crystal, space group, system, theory, result
MgIrZn2O6, R3, -, HISS+SOC, density of states within about 0.4 eV of the Fermi energy 0.244 states/eV per atom
HfNb2Si2C5, Cm, "Y incorporated on the Nb sublattice (Y_Nb) (site 1 of 2), 1-in-6 replacement", r²SCAN+rVV10+SOC, density of states within about 0.4 eV of the Fermi energy 0.311 states/eV per atom
Ca2Au3InAl4, P-4m2, "neutral In-on-Au antisite (In_Au) (5-fold site), cell size N_atoms = 30", optB88-vdW, density of states within about 0.4 eV of the Fermi energy 0.405 states/eV per atom
RhIr2Te6, C2/m, "Bi incorporated on the Te sublattice (Bi_Te) (next to 3 Ir), Bi doping level: 8.33%", HISS, density of states within about 0.4 eV of the Fermi energy 0.195 states/eV per atom
HfTi2Mo9, Immm, -, N12, density of states within about 0.4 eV of the Fermi energy 0.712 states/eV per atom
Mo2Ir3Si4, Imm2, -, BEEF-vdW, density of states within about 0.4 eV of the Fermi energy 0.518 states/eV per atom
Ta7NbPt4, I4mm, -, r²SCAN+SOC, density of states within about 0.4 eV of the Fermi energy 0.750 states/eV per atom; excess enthalpy over a mechanical mixture of P4/nmm Nb2Pt and P4/nmm Ta2Pt -4.726 meV/atom
Y12AlSn3, P4/mmm, -, HSE06 hybrid DFT, density of states within about 0.4 eV of the Fermi energy 1.059 states/eV per atom
Ag2Au2Sn, Cm, -, HSE06 hybrid DFT, density of states within about 0.4 eV of the Fermi energy 0.236 states/eV per atom; highest zone-center phonon frequency of the computed cell 131.4 cm^-1; excess enthalpy over a mechanical mixture of I4/m Ag4Sn and I4/m Au4Sn -36.55 meV/atom
TaPd6Te, P4/mmm, -, DFT (PBEsol), density of states within about 0.4 eV of the Fermi energy 0.521 states/eV per atom
MoVS2Se2, P-6m2, -, r²SCAN+D3(BJ), density of states within about 0.4 eV of the Fermi energy 0.310 states/eV per atom; spin polarisation near the Fermi level -25.57 %; largest local magnetic moment (spin contribution) 1.034 μ_B
Mn2Co4AlGe, P4/mmm, superlattice with a 1 + 1 repeat, DFT (PBEsol), density of states within about 0.4 eV of the Fermi energy 0.483 states/eV per atom; spin polarisation near the Fermi level 72.08 %; largest local magnetic moment (spin contribution) 2.804 μ_B; MCA energy (positive for easy-axis anisotropy) 0.002 meV/atom; E_MCA/V (easy axis positive) 0.024 MJ/m³; orbital part of the moment on the most strongly magnetic element 0.015 μ_B
PdTe2, P-3m1, "Cd substituting for Pd, 11.1% Cd", MS-B86bl, density of states within about 0.4 eV of the Fermi energy 0.505 states/eV per atom
TaNbWAl, P4mm, superlattice with a 1 + 1 repeat, MS2, density of states within about 0.4 eV of the Fermi energy 0.632 states/eV per atom
La2Pt3Sn, P63/mmc, -, HSE06 hybrid DFT, density of states within about 0.4 eV of the Fermi energy 0.534 states/eV per atom
Ba2Ag2SO3, Fmmm, -, HSE06 hybrid DFT, density of states within about 0.4 eV of the Fermi energy 0.154 states/eV per atom; shear modulus (VRH average) 32.79 GPa; E_Hill 85.77 GPa; highest zone-center phonon frequency of the computed cell 521.9 cm^-1; Poisson's ratio from the Hill-averaged bulk and shear moduli 0.308; vL (polycrystal) 4.390 km/s